First-principles data

HfZrTi2O8 (C222) by HSE06 → calculated band gap 3.69 eV
Sr<sub>2</sub>TiZrO<sub>6</sub> (P4/mmm, No. 123) by PBEsol (remark: doubtful) → hole mass (harmonic mean over directions) 1.276 m_e
Li<sub>2</sub>Mg<sub>3</sub>Te<sub>4</sub> (P-43m, No. 215) by HSEsol → net magnetic moment 0.00 μB per atom
rocksalt LaP, at 2 GPa by PBEsol → density of states within about 0.2 eV of the Fermi level 0.138 states/eV per atom, shear modulus (Hill average) 47.99 GPa, Young's modulus (Hill average) 121.3 GPa, elastic constant C11 200.3 GPa, elastic constant C12 28.30 GPa, elastic constant C44 31.79 GPa